DFT results

With GFN1-xTB (tight binding), we obtain for the gallium aluminum arsenide GaAl3As4 [Amm2] a cell volume of 355.8 Å³ and a number of formula units Z of 2. With r2SCAN meta-GGA, we obtain for PdRbCsIBr5 [Imm2] a volume of the unit cell (Z = 2) of 625.9 Å³ and a volume per atom of 34.77 Å³. With r2SCAN meta-GGA, we obtain for GaAl2P2As [I4mm] a unit cell volume of 203.9 Å³ and a number of formula units Z of 2. Calculations on La3ScGe3 [Cc] with r2SCAN meta-GGA yield a volume of the unit cell (140 atoms) of 3781 Å³. Calculations on CsCl-type CsBr [Pm-3m] with DFT (PBE) yield a volume of the conventional unit cell (Z = 1) of 84.72 Å³. Calculations on orthorhombic indium monosulfide with DFT (PBEsol) yield a conventional cell volume of 183.7 Å³ and a number of atoms in the cell of 8. Calculations on chalcopyrite LiInTe2 [I-42d] with revPBE+D3 yield a unit cell volume (16 atoms) of 501.4 Å³. With optB86b-vdW, we obtain for WAsBr [P63mc] a conventional cell volume (Z = 2) of 122.5 Å³. With r2SCAN+rVV10, we obtain for MgTe [Pa-3] a unit cell volume of 490.6 Å³ and a number of atoms in the cell of 16. Calculations on the lithium manganese cadmium phosphide Li2Mn4CdP4 [P222] with r2SCAN meta-GGA yield a conventional cell volume of 200.3 Å³ and a number of formula units Z of 1. Calculations on defect chalcopyrite In2HgTe4 [I-4] with optB88-vdW yield a unit cell volume of 507.1 Å³ and a number of atoms in the cell of 14. With PBE+D3(BJ), we obtain for SnMoSe4 [P-3m1] a volume of the unit cell of 264.8 Å³ and a number of atoms in the cell of 12. With r2SCAN meta-GGA, we obtain for Na2PtC2 [P-3m1] a conventional cell volume of 90.29 Å³, a number of formula units Z of 1 and a volume per atom of 18.06 Å³. Calculations on GaBN2 [P3m1] with DFT (PBEsol) yield a unit cell volume of 34.21 Å³, a number of formula units Z of 1 and a volume per atom of 8.552 Å³. With r2SCAN meta-GGA, we obtain for Ag16Cu8OsO4(PO4)7 [P1] a cell volume (64 atoms) of 823.0 Å³. Calculations on the Nb-Ru-Pt-Cu compound NbRuPtCu [Pmmm] with r2SCAN meta-GGA yield a conventional cell volume (4 atoms) of 57.66 Å³. With revPBE, we obtain for body-centered tetragonal tin [I4/mmm] a unit-cell volume of 58.37 Å³ and a number of atoms in the cell of 2. With r2SCAN meta-GGA, we obtain for the rhenium phosphide ReP2 [C2/m] a unit cell volume (Z = 4) of 173.4 Å³ and a volume per atom of 14.45 Å³. Calculations on CuZn4Te4Br [Cm] with r2SCAN+rVV10 yield a conventional cell volume of 542.6 Å³ and a number of atoms in the cell of 20. Calculations on the tungsten molybdenum silicide WMoSi4 [C2/m] with PET-MAD-S 1.6 (machine-learned potential) yield a unit cell volume of 159.6 Å³, a number of formula units Z of 2 and a volume per atom of 13.30 Å³. Calculations on the Sc-Ru-Ag compound Sc4RuAg [P4/mmm] with r2SCAN meta-GGA yield a unit cell volume of 123.1 Å³ and a number of formula units Z of 1. Calculations on CsCaBr3 [Cmcm] with r2SCAN+rVV10 yield a unit cell volume of 697.2 Å³, a number of atoms in the cell of 20 and a volume per atom of 34.86 Å³. Calculations on AuSr2O2I [R-3m] with DFT-LDA yield a volume of the conventional unit cell (hexagonal axes, Z = 3) of 416.8 Å³. Calculations on CsTl3Te2O6 [P21] with r2SCAN+rVV10 yield a volume of the conventional unit cell of 520.3 Å³ and a number of atoms in the cell of 24.